We ran r2SCAN shifted to the HSE06 gap on KCaZnF6 (Imma, orthorhombic) and found that its calculated onset above band gap is 0.04 eV, its onset of direct absorption at 10 per μm is 2.12 eV and its efficiency of an ideal solar cell 0.5 μm thick by direct absorption is 21.7 %.
We ran r2SCAN shifted to the HSE06 gap on NaLaEuH6 (P3) and found that its calculated onset above band gap is 0.02 eV, its onset of direct absorption at 10 per μm is 1.95 eV, its direct absorption at 589 nm is 13 per μm and its efficiency of an ideal solar cell 0.5 μm thick by direct absorption is 26.9 %.
Experimentally, In2O3 (Ia-3) has a formation enthalpy of -930.9 kJ/mol (298 K). We ran DFT-PBE on bixbyite In2O3 and found that its energy of formation is -1.56 eV per atom.
We ran r2SCAN-L on CaYIr2Ga (Imm2, orthorhombic) and found that its density of states within about 0.2 eV of the Fermi level is 0.543 states/eV per atom.
We ran PBEsol+DMFT on ZrNiP (P6_3/mmc, hexagonal) and found that its largest lasting moment of a d shell in the paramagnet is 0.052 μB, its largest instantaneous moment of a d shell is 0.986 μB and its mass enhancement of the quasiparticles is 1.096.
We ran DFT-r2SCAN on CuCd(SeO3)2 (P2_1/c, monoclinic) and found that its calculated least direct gap is 1.74 eV.
When a randomly mixed alloy of Y0.25La0.75CoO3 (Pnma, orthorhombic) is calculated with r2SCAN+U, the mixing energy is 18.6 meV/atom, the interaction parameter is 0.497 eV per shared site, the net spin moment is 0.00 μB/atom, the density is 6.60 g/cm³ and the volume above Vegard's law is 2.2 %.
We ran DFT-r2SCAN on Mn2SiS4 olivine and found that its rms displacement at 298 K (Mn, a) is 0.113 Å, its rms displacement at 298 K (Mn, b) is 0.112 Å, its rms displacement at 298 K (Mn, c) is 0.109 Å, its rms displacement at 298 K (Si, a) is 0.089 Å, its rms displacement at 298 K (Si, b) is 0.090 Å and its rms displacement at 298 K (Si, c) is 0.077 Å.
In experiments on RbFeF3 (phase not stated), the saturation moment per atom is 0.103 μB (1.46 K, weak spontaneous moment). When RbFeF3 (Cmmm, orthorhombic) is calculated with r2SCAN+U, the net moment is 0.00 μB per atom.
When an orthorhombic PdSi (011)/hexagonal WC (10-10) stack is calculated with r2SCAN+rVV10, the work of separation is 2.65 J/m², the shortest distance across is 1.83 Å and the contact potential is -0.70 eV.
When SrCoP2O7 (P2_1/c, monoclinic) (calculated at 300 K) is calculated with r2SCAN+U, the frequency below which heat is carried (50%) is 57 cm-1 and the frequency below which heat is carried (90%) is 136 cm-1.
When UH4C8O6 (P-1, triclinic) is calculated with r2SCAN and r2SCAN+rVV10, the highest polar longitudinal frequency is 3203 cm-1.